First-principles data

PBEsol run on Ir2 La1 Zn2 (space group #139) finished: volume of the conventional unit cell (Z = 2) = 185.5 Å³, volume per atom = 18.55 Å³